DFT results

| formula | symmetry | system | theory | remark | result |
|---|---|---|---|---|---|
| Tl$_{3}$BiPu$_{2}$S$_{6}$ | C2/m | - | r2SCAN+rVV10 | - | absolute local spin moment on Pu including SOC 4.53 μB |
| V$_{13}$Mn$_{2}$ | P-1 | - | r²SCAN | - | volume per atom 12.9 Å³/atom |
| La2NiPd3Al4 | P-4m2 | - | r²SCAN | - | shortest Ni–Al bond length 2.47 Å; shortest Pd–Al bond length 2.47 Å; shortest La–Ni bond length 3.26 Å |
| Tl$_{2}$Hg$_{2}$PdCl$_{8}$ | C2/m | - | r2SCAN+rVV10 | - | root mean square displacement (RMSD) of Pd along the crystallographic a axis at 298 K 0.128 Å; u$_{rms}$(Pd) along b at 298 K 0.119 Å; rms vibrational amplitude of palladium in the c direction at 298 K 0.130 Å; root mean square displacement (RMSD) of Cl along the crystallographic a axis at 298 K 0.149 Å; u$_{rms}$(Cl) along b at 298 K 0.187 Å; rms vibrational amplitude of chlorine in the c direction at 298 K 0.169 Å |
| MnV$_{5}$O$_{12}$ | C2 | - | r²SCAN | - | ΔE$_{f}$ -2.52 eV atom⁻¹ |
| MgZr$_{5}$In$_{6}$ | C2/m | - | r²SCAN | - | ΔE$_{f}$ -0.39 eV atom⁻¹ |
| CrCoRh4Ga2 | P4/mmm | - | r²SCAN | - | shear modulus 96.7 GPa; elastic modulus (E) 252 GPa; transverse contraction ratio 0.30; ρ 10.3 g/cm3; bulk modulus 215 GPa; universal elastic anisotropy (A$_{U}$) 0.65 |
| Mn$_{3}$Co$_{3}$Ga$_{2}$ | Pmmm | - | r²SCAN | - | shear modulus 57.6 GPa; elastic modulus (E) 146 GPa; transverse contraction ratio 0.26; ρ 7.82 g/cm3; bulk modulus 99.4 GPa; universal elastic anisotropy (A$_{U}$) 5.7 |
| Na$_{3}$MoF$_{6}$ | P2$_{1}$/c | - | r2SCAN+U | - | ΔE to next VB (same spin) 0.00 eV |
| AgCuHgSiSe$_{4}$ | I-4 | - | HSE06+SOC | - | conductivity-to-relaxation-time ratio (undoped, a direction, 600 K) 0.0018 ×10¹⁸ per Ω m s; conductivity-to-relaxation-time ratio (undoped, a direction, 900 K) 0.050 ×10¹⁸ per Ω m s; undoped electrical conductivity over relaxation time along the c axis at 600 K 0.0015 ×10¹⁸ per Ω m s; undoped electrical conductivity over relaxation time along the c axis at 900 K 0.040 ×10¹⁸ per Ω m s |
| Hf2Zr2C3 | C2/m | - | r²SCAN | - | partial DOS of Hf 5d states at E$_{F}$ per eV and Hf atom 0.44; partial DOS of Zr 4d states at E$_{F}$ per eV and Zr atom 0.43; partial DOS of C 2p states at E$_{F}$ per eV and C atom 0.092 |
| Mg$_{2}$Hg$_{2}$Zn$_{3}$Te$_{7}$ | R3m | - | PBEsol0+SOC | - | volume per atom 30.9 Å³/atom |
| Ag$_{2}$Pd(NO$_{2}$)$_{4}$ | P2$_{1}$/c | - | r2SCAN shifted to the HSE06 gap | - | refractive index at 589 nm for light polarized nearly perpendicular to the ab plane 1.95; n(589 nm) at 10° from the a axis 2.13; refractive index for 589 nm light polarised parallel to the b-axis 2.18 |
| CuTaO$_{3}$ | R-3c | - | r2SCAN+U | - | shear modulus 86 GPa; elastic modulus (E) 228 GPa |
| NbTe$_{2}$(20-1) (C2/m)/TaN(11-20) (P-6m2) junction | - | - | r2SCAN+rVV10 | - | work of separation per unit area 1.56 J/m^2; shortest distance across the interface 2.74 Å; work function of the film minus that of the substrate 0.28 eV |
| MgB$_{7}$(011) (Imma) grown on SiO$_{2}$(10-10) (P3$_{2}$21) | - | - | r2SCAN+rVV10 with HSE06 band edges | - | E$_{v}$(film) - E$_{v}$(substrate) 4.03 eV; E$_{c}$(film) - E$_{c}$(substrate) -1.68 eV |
| Zn(NH$_{2}$)F | Pna2$_{1}$ | - | r²SCAN | - | ε$_{s}$ 5.4 |
| C14H20Cl2N2Na2O7S2 | C2 | - | r2SCAN+rVV10 | without LO-TO splitting | highest optical phonon frequency at Γ 3685 cm-1 |
| CrZrO$_{4}$ | P1 | - | r2SCAN+U | - | number of electrons in occupied 3d states per Cr atom 3.9; occupied Cr 3d band center relative to the valence band maximum -3.27 eV; number of electrons in occupied 4d states per Zr atom 1.7; occupied Zr 4d band center relative to the valence band maximum -4.01 eV; number of electrons in occupied 2p states per O atom 4.9; occupied O 2p band center relative to the valence band maximum -3.20 eV |
| L12 niobium trialuminide | - | - | r²SCAN | - | C$_{44}$ 105.9 GPa; Poisson's ratio (Hill) 0.257; aggregate compressional wave velocity V$_{P}$ 7.192 km/s; transverse sound velocity v$_{t}$ of the polycrystalline aggregate 4.113 km/s; elastic Debye temperature θ$_{D}$ 543.3 K |
| NaCe$_{3}$GeS$_{7}$ | P6$_{3}$ | T/K = 300 | r²SCAN | - | phonon thermal conductivity 1.9 W/m·K; isotopically pure lattice thermal conductivity 2.0 W/m·K; lattice contribution to the thermal conductivity with 100 nm grains 1.3 W/m·K; lattice heat diffusivity 1.2 mm²/s; isochoric volumetric heat capacity 1.68 MJ/(m³ K); specific-heat-weighted anharmonic phonon linewidth in percent of frequency 1.9 |
| Ti$_{2}$GaN MAX phase | - | (10-10) surface plane | r²SCAN | - | surface energy 1.76 J/m^2 |
| AgMnScBr$_{6}$ | P-31c | - | r2SCAN+U+rVV10 | - | number of electrons in occupied 4d states per Ag atom 9.9; occupied Ag 4d band center relative to the valence band maximum -2.12 eV; number of electrons in occupied 3d states per Mn atom 5.2; occupied Mn 3d band center relative to the valence band maximum -3.42 eV; number of electrons in occupied 3d states per Sc atom 1.5; number of electrons in occupied 4p states per Br atom 5.5 |
| Rb$_{2}$HfMoN$_{4}$ | I-4 | - | r²SCAN | - | electron effective mass m$_{n}$* (density of states) 1.2 mₑ; N$_{c}$ at 300 K 3.3e+19 cm^-3; spacing of the two lowest CBs 0.45 eV; m$_{h}$ 1.0 mₑ; density of states effective mass of holes 1.7 mₑ; N$_{v}$ at 300 K 5.7e+19 cm^-3 |